DFT results

At the PBEsol level, IrCo5Al6 (Cmmm) shows a volume of the conventional unit cell of 279.8 Å³ and a number of formula units Z of 2. At the r2SCAN level, AlB4N3P2 (Imm2) shows a volume of the conventional unit cell (20 atoms) of 187.1 Å³. According to PBE+U, Ba2TiPbO6 (Fm-3m) has a volume of the conventional unit cell (Z = 4) of 585.1 Å³. At the PBE level, InTiCN (P4/mmm) shows a volume of the conventional unit cell of 47.66 Å³, a number of formula units Z of 1 and a volume per atom of 11.92 Å³. At the r²SCAN+U level, Rb2MnF6 (P63mc) shows a volume of the conventional unit cell of 290.3 Å³, a number of formula units Z of 2 and a volume per atom of 16.13 Å³. According to r2SCAN, Ca3VO4 (P2/c) has a volume of the conventional unit cell of 201.7 Å³ and a number of atoms in the cell of 16. At the LDA level, Ti2NAs (R3m) shows a volume of the conventional unit cell (hexagonal axes) of 147.2 Å³, a number of atoms in the cell of 12 and a volume per atom of 12.26 Å³. According to r2SCAN, Fe5Sn (P-3m1) has a volume of the conventional unit cell (6 atoms) of 79.04 Å³. According to r2SCAN, NbP (P63/mmc) has a volume of the conventional unit cell of 64.72 Å³ and a number of formula units Z of 2. At the r2SCAN level, Ca3LaCr2Ti2O12 (P1) shows a volume of the conventional unit cell of 222.8 Å³ and a number of formula units Z of 1. At the SevenNet-0 (machine-learned potential) level, C40 TaSi2 (P6422) shows a volume of the conventional unit cell of 132.1 Å³ and a number of formula units Z of 3. According to r²SCAN-L, ScHf2B6 (P6/mmm) has a volume of the conventional unit cell of 89.07 Å³ and a number of formula units Z of 1. According to r2SCAN, La2AuZnSi2 (P-6m2) has a volume of the conventional unit cell of 138.8 Å³, a number of formula units Z of 1 and a volume per atom of 23.14 Å³. According to PET-OMat-S (machine-learned potential), Ga5AlPN5 (P3m1) has a volume of the conventional unit cell of 153.4 Å³ and a number of atoms in the cell of 12. According to r2SCAN, Sr2La8GeSi5O26 (P1) has a volume of the conventional unit cell of 596.8 Å³ and a number of formula units Z of 1. At the PET-OMAD-S (machine-learned potential) level, Li2BeSnSe4 (I-4) shows a volume of the conventional unit cell of 362.0 Å³ and a number of atoms in the cell of 16. At the r2SCAN level, MgRhSn (F-43m) shows a volume of the conventional unit cell of 240.5 Å³ and a number of atoms in the cell of 12. At the MACE-MPA-0+D3(BJ) (machine-learned potential) level, MgCdSSe (P3m1) shows a volume of the conventional unit cell (4 atoms) of 102.6 Å³ and a volume per atom of 25.65 Å³. At the SevenNet-0 (machine-learned potential) level, Sn5Si4Ge (Cm) shows a volume of the conventional unit cell (20 atoms) of 552.3 Å³. According to r2SCAN, Ti2TaV3C4 (P-3m1) has a volume of the conventional unit cell of 116.3 Å³, a number of atoms in the cell of 10 and a volume per atom of 11.63 Å³. According to r2SCAN, CsLaS2 (R-3m) has a volume of the conventional unit cell (hexagonal axes, 12 atoms) of 394.9 Å³. According to PBEsol, Zn2STe (P3m1) has a volume of the conventional unit cell of 93.84 Å³ and a number of atoms in the cell of 4. According to HSE06, Cu4Pb2SeSTe4 (Cm) has a volume of the conventional unit cell of 657.4 Å³ and a number of formula units Z of 2. At the PBEsol level, Rh2Co3Ni (C2/m) shows a volume of the conventional unit cell of 139.7 Å³ and a number of formula units Z of 2. According to r2SCAN, Ti2W2Co3PtSi8 (C2/m) has a volume of the conventional unit cell of 431.3 Å³, a number of atoms in the cell of 32 and a volume per atom of 13.48 Å³. At the r2SCAN level, Ba4PtAg2 (C2/m) shows a volume of the conventional unit cell (Z = 2) of 560.0 Å³ and a volume per atom of 40.00 Å³. According to LDA, gallium antimonide-I has a volume of the conventional unit cell of 224.6 Å³ and a number of atoms in the cell of 8. At the PET-OMat-S (machine-learned potential) level, Pd5ZnAl2 (Cmmm) shows a volume of the conventional unit cell of 234.6 Å³ and a number of atoms in the cell of 16. At the HSE06 level, SnSi2O6 (C2/c) shows a volume of the conventional unit cell of 907.2 Å³ and a number of atoms in the cell of 72. At the r2SCAN level, Sc3Hf2Sb3 (P63/mcm) shows a volume of the conventional unit cell of 358.7 Å³, a number of formula units Z of 2 and a volume per atom of 22.42 Å³. According to r²SCAN+U, MgFeGaO4 (P4_122) has a volume of the conventional unit cell of 289.8 Å³ and a number of atoms in the cell of 28. According to PET-MAD-S 1.6 (machine-learned potential), Ta2Mo9 (P-1) has a volume of the conventional unit cell (11 atoms) of 177.3 Å³.